Computed values

formula & theory & remark & threshold shift [V] & added thickness [Å] & energy per cation from its crystalline oxide [eV] \\
\hline
amorphous SiO2/HfO2 with an oxide layer of Na & DFT-r2SCAN & a learned potential made the glass & -1.59 & 1.55 & -1.29 \\
amorphous SiO2/largely crystalline HfO2 with an oxide layer of 50% Ce and 50% Sn & DFT-r2SCAN & a learned potential made the glass & -0.331 & 2.944 & 0.678 \\
a-SiO$_2$/mostly crystalline HfO$_2$ interface with a 75/25 Y/Tl mixed-oxide layer & DFT-r2SCAN & a learned potential made the glass & -0.614 & 2.607 & -0.244 \\
amorphous SiO2/largely crystalline HfO2 with an oxide layer of 50% La and 50% U & DFT-r2SCAN & a learned potential made the glass & -0.339 & 3.497 & -0.248 \\